- YZn2Al (Cmcm): r2SCAN states at the Fermi level 0.48 per eV per atom
- ZnIn3Sn (P21/c): r2SCAN states at the Fermi level 0.40 per eV per atom
- In3GaSn3 (P-1): r2SCAN states at the Fermi level 0.47 per eV per atom
- Co$_{2}$MoGa (Fm-3m, no. 225): r2SCAN states at the Fermi level 0.67 per eV per atom
- Al5Se8 (F-43m): r2SCAN states at the Fermi level 0.61 per eV per atom
- Y$_{2}$MgIn$_{2}$ (P4/mbm, no. 127): r2SCAN states at the Fermi level 0.63 per eV per atom
- SrBiMn$_{2}$O$_{6}$ (I4mm, no. 107): r2SCAN+U states at the Fermi level 0.097 per eV per atom
- Sr$_{4}$ZnIr$_{3}$O$_{12}$ (P-1, no. 2): r2SCAN states at the Fermi level 0.15 per eV per atom